Task: estimate the PET-OMAD-S (machine-learned potential) result for Ti2WCu (#123).
Answer: lowest optical phonon frequency at Γ (imaginary shown as negative) 140.3 cm-1, coefficient of linear expansion at room temperature averaged over the three principal axes 9.476 ×10⁻⁶ K⁻¹, mean Gruneisen parameter ⟨γ⟩ (300 K) 1.610, heat capacity at room temperature under constant pressure 94.80 J/(mol K) and 298.15 K entropy 128.36 J/(mol K)

Task: estimate the PBEsol+DMFT result for Ir2CoZn (11-20) (#160) (6.7 Å thick film).
Answer: Sommerfeld coefficient γ 46.64 mJ/(mol K²)

Task: estimate the r2SCAN meta-GGA result for Zr4AlGeC2 (#187).
Answer: hull distance 84 meV/atom, cohesive energy 6.51 eV per atom, density of states at the Fermi energy 0.36 per eV per atom, unenhanced Sommerfeld coefficient γ 6.72 mJ/(mol K²) and density 5.98 g cm⁻³

Task: estimate the r2SCAN+rVV10 result for Ba2AlBi2 (#72).
Answer: hull distance 117 meV/atom, cohesive energy 3.46 eV per atom, density of states at the Fermi energy 0.52 per eV per atom, unenhanced Sommerfeld coefficient γ 6.10 mJ/(mol K²), density 6.27 g cm⁻³ and heat of formation with spin-orbit effects included -0.782 eV per atom

Q: What does r2SCAN+rVV10 give for Ca3EuBr8 (R-3m)?
A: The vibrational contribution to the entropy at 50 K is 97 J/(mol K), the vibrational contribution to the entropy at 100 K is 229 J/(mol K), the vibrational contribution to the entropy at 200 K is 409 J/(mol K), the vibrational contribution to the entropy at 298 K is 523 J/(mol K), the vibrational contribution to the entropy at 600 K is 730 J/(mol K) and the vibrational contribution to the entropy at 1000 K is 881 J/(mol K).

Q: What does r2SCAN meta-GGA give for PdZn3Al12 (#123)?
A: The hull distance is 68 meV/atom, the cohesive energy is 3.29 eV per atom, the density of states at the Fermi energy is 0.34 per eV per atom, the unenhanced Sommerfeld coefficient γ is 12.8 mJ/(mol K²) and the density is 4.18 g cm⁻³.

Q: What does PBEsol+DMFT give for Cu2PdCo4Ni (#123)?
A: The Sommerfeld coefficient γ is 179.44 mJ/(mol K²).

Task: estimate the PBEsol+DMFT result for Sc2Mn3Al (#166).
Answer: Sommerfeld coefficient γ 20.130 mJ/(mol K²)

Q: What does r2SCAN meta-GGA give for Ca3Au8Sb3 (#12)?
A: The hull distance is 58 meV/atom, the cohesive energy is 3.49 eV per atom, the density of states at the Fermi energy is 0.28 per eV per atom, the unenhanced Sommerfeld coefficient γ is 9.4 mJ/(mol K²), the density is 10.92 g cm⁻³ and the heat of formation with spin-orbit effects included is -0.539 eV per atom.

Task: estimate the r2SCAN meta-GGA result for NiRh4Zn5 (P4/mmm).
Answer: hull distance 4 meV/atom, cohesive energy 3.78 eV per atom, density of states at the Fermi energy 0.41 per eV per atom, unenhanced Sommerfeld coefficient γ 9.7 mJ/(mol K²) and density 10.21 g cm⁻³

Q: What does r2SCAN meta-GGA give for Au2Ga?
A: The ΔV/V on formation from the elements is -4.95 %, the heat of formation (ΔH_form) is -39.6 kJ/mol, the energy above competing phases is 2.64 kJ/mol, the Young's modulus of elasticity is 87.0 GPa, the bulk modulus is 122 GPa and the shear modulus G is 32 GPa.

Task: estimate the PBEsol+DMFT result for Pt2Co3Ru3Al8 (#139).
Answer: Sommerfeld coefficient γ 9.26 mJ/(mol K²)

Q: What does r2SCAN meta-GGA give for Ta5W3 (#65)?
A: The hull distance is 20 meV/atom, the cohesive energy is 8.03 eV per atom, the density of states at the Fermi energy is 0.89 per eV per atom, the unenhanced Sommerfeld coefficient γ is 16.88 mJ/(mol K²), the density is 17.7 g cm⁻³ and the heat of formation with spin-orbit effects included is -0.063 eV per atom.

Q: What does r2SCAN meta-GGA give for Ca2Pt3Ge5 (#36)?
A: The hull distance is 31 meV/atom, the cohesive energy is 4.77 eV per atom, the density of states at the Fermi energy is 0.28 per eV per atom, the unenhanced Sommerfeld coefficient γ is 6.5 mJ/(mol K²), the density is 9.32 g cm⁻³ and the heat of formation with spin-orbit effects included is -0.695 eV per atom.

Q: What does r2SCAN meta-GGA give for Hf2IrCu (#11)?
A: The hull distance is 0.0 meV/atom, the cohesive energy is 6.60 eV per atom, the density of states at the Fermi energy is 0.47 per eV per atom, the unenhanced Sommerfeld coefficient γ is 4.40 mJ/(mol K²), the density is 14.54 g cm⁻³ and the heat of formation with spin-orbit effects included is -0.667 eV per atom.

Q: What does r2SCAN meta-GGA give for Mg2Ir2Ga (#127)?
A: The hull distance is 0.0 meV/atom, the cohesive energy is 4.63 eV per atom, the density of states at the Fermi energy is 0.16 per eV per atom, the unenhanced Sommerfeld coefficient γ is 1.90 mJ/(mol K²), the density is 9.97 g cm⁻³ and the heat of formation with spin-orbit effects included is -0.499 eV per atom.